Computed values

When Cu₁₁Zn intermetallic (No. 10) is calculated with r2SCAN meta-GGA, the Drude plasma frequency is 8.46 eV, the rms Fermi velocity ⟨v_F²⟩^(1/2) is 10.6 ×10⁵ m/s, the bulk resistivity × electron mean free path is 7.50 ×10⁻¹⁶ Ω m², the ħω_p,min is 8.14 eV, the largest principal plasma frequency is 8.83 eV and the ρλ along the most favorable axis is 6.98 ×10⁻¹⁶ Ω m².
We ran r²SCAN+rVV10 on Ca₈BiAs₅ (calcium bismuth arsenide) (No. 82) and found that its Drude plasma frequency is 1.86 eV, its rms Fermi velocity ⟨v_F²⟩^(1/2) is 2.24 ×10⁵ m/s, its bulk resistivity × electron mean free path is 36.9 ×10⁻¹⁶ Ω m², its ħω_p,min is 1.78 eV, its largest principal plasma frequency is 1.90 eV and its ρλ along the most favorable axis is 35.3 ×10⁻¹⁶ Ω m².
We ran r²SCAN+rVV10 on hexagonal NiSb(0001) grown on β-YSF(0001) and found that its d_min (film–substrate) is 1.92 Å and its interface dipole is -0.12 eV.
We ran r2SCAN meta-GGA on ScMg intermetallic (No. 59) and found that its avg. Bader vol. (Sc) is 21.6 Å3 and its avg. Bader vol. (Mg) is 25.6 Å3.
We ran MEAM (force field) on the (100) facet of CoNi₄ intermetallic (No. 12) (3.5 Å thick film) and found that its surface formation energy is 1.99 J/m².
When the (010) facet of NbW intermetallic (No. 65) is calculated with BEEF-vdW, on RPBE's structures, the E_ads(O) from BEEF-vdW is -2.09 eV, the E_ads(N) from BEEF-vdW is -2.01 eV and the BEEF-vdW adsorption energy of N relative to that of O is 0.08 eV.
We ran r2SCAN meta-GGA on Fe₂Ni₅Ga intermetallic (No. 69) and found that its imaginary part of the interband dielectric function at 0.5 eV is 84, its imaginary part of the interband dielectric function at 0.75 eV is 38, its imaginary part of the interband dielectric function at 1 eV is 34, its imaginary part of the interband dielectric function at 1.25 eV is 33, its imaginary part of the interband dielectric function at 1.5 eV is 28 and its imaginary part of the interband dielectric function at 2 eV is 24.
We ran HSE06 hybrid DFT on antisite Mg on the As sublattice (Mg(As)) in RbMgAsI₆ (No. 149) (remark: further charges may be stable) and found that its (0/-1) CTL above the VBM is 0.62 eV and its (0/-1) CTL below the CBM is 2.60 eV.
We ran MACE-MPA-0 (machine-learned potential) on the (10-10) facet of Ba₂LaAg₆ intermetallic (No. 191) (14.4 Å thick film) and found that its surface formation energy is 0.57 J/m².
When the (001) facet of Ba₂Yb(BO₃)₂Cl (No. 11) (Ba-terminated, with Cl beneath) is calculated with r2SCAN meta-GGA, the calculated surface electronic gap is 0.93 eV.
We ran DD-RSH-CAM on Br on Se's site in SiSe2 (P21/c) (site 4e at 0.49 0.19 0.73) and found that its (+1/0) CTL above the VBM is 2.41 eV, its (+1/0) CTL below the CBM is 1.45 eV, its (0/-1) CTL above the VBM is 2.65 eV and its (0/-1) CTL below the CBM is 1.22 eV.
We ran r²SCAN + SOC on electrons in HgZnSe2 (P-4m2) (remark: The undoped crystal's own electrons and holes change the coefficient by 10 μV/K or more up to 10¹⁸ per cm³ at 600 K and up to 10¹⁸ at 900 K, and the second set's often at heavier doping and lower temperature too. Those values hang on the gap, and on giving electrons and holes the same relaxation time. r2SCAN usually makes a gap too narrow. HSE06 gives these bands a gap of 0.79 eV) and found that its Seebeck coefficient (1e+18 cm⁻³ doping, 600 K) is -210 μV/K and its Seebeck coefficient (1e+19 cm⁻³ doping, 600 K) is -89 μV/K.
When YCuAl₃ intermetallic (No. 62) is calculated with r2SCAN meta-GGA, the small-sphere absorption in water over the 400–700 nm range is 10 μm²/μm³ and the small-sphere absorption in water over the 700–1350 nm range is 3.9 μm²/μm³.
We ran r2SCAN meta-GGA on Ba2MgZn3Si4 (P-4m2) and found that its L* is 74, its CIE a* is 0.00, its CIELAB b* is -6 and its chroma C* is 6.
When Fe₇Co intermetallic (No. 229) is calculated with r²SCAN + SOC, the orbital contribution to the Co magnetic moment with spins oriented along the a axis is 0.067 Bohr magnetons.
We ran r2SCAN meta-GGA on Na₂ZnSi₂O₆ (No. 43) and found that its G-modulus is 36 GPa and its elastic modulus is 91 GPa.
When SmAlO3 (Pnma) is calculated with r2SCAN meta-GGA (remark: 4f levels left out), the calculated bandgap is 5.17 eV.
When K2TlGdI6 (C2) is calculated with r²SCAN+rVV10, the formation energy from the elements is -1.44 eV/atom.
We ran r2SCAN meta-GGA on NiRu₂IrAl₄ intermetallic (No. 166) and found that its real dielectric function ε1(633 nm) is 2.7 and its imaginary part of the relative permittivity at 633 nm is 15.
When C₁₅H₁₁AsOS₂ (No. 9) is calculated with r²SCAN+rVV10 shifted to the HSE06 gap, the index of refraction along b at a wavelength of 589 nm is 1.88, the real part of the refractive index at 589 nm with the electric field 10° off the a axis is 2.04 and the n (λ = 589 nm, E at 21° to c) is 2.12.
When CB electrons in Ba₂AgBi intermetallic (No. 225) is calculated with HSE06 + SOC, the peak thermoelectric power factor per relaxation time at 300 K is 20 ×10¹⁰ W/(m K² s), the peak thermoelectric power factor per relaxation time at 600 K is 49 ×10¹⁰ W/(m K² s) and the peak thermoelectric power factor per relaxation time at 900 K is 71 ×10¹⁰ W/(m K² s).
When the (010) surface of PtNi2 (Cmcm) (11.0 Å film) is calculated with HSE06 hybrid DFT (remark: doubtful: the cells may be in different spin or electronic states, so their differences needn't come from the stated change), the total magnetic moment per atom is 0.78 μB per atom.
When VW₄O₁₂ (vanadium tungsten oxide) (No. 69) is calculated with r²SCAN+U, the second-order elastic constant C11 is 550 GPa, the second-order elastic constant C12 is 0.2 GPa, the second-order elastic constant C13 is -3.8 GPa, the second-order elastic constant C22 is 314 GPa, the second-order elastic constant C23 is 175 GPa and the second-order elastic constant C33 is 330 GPa.
When AgCuOsCl₆ (silver copper osmium chloride) (No. 163) is calculated with r2SCAN meta-GGA, the Vzz at the Cl nucleus is -14.2 ×10²¹ V/m², the electric field gradient asymmetry η at the chlorine nucleus is 0.98, the Cl NQCC (absolute value) is 28.1 MHz and the Cl NQR frequency ν_NQR (highest line) is 16.1 MHz.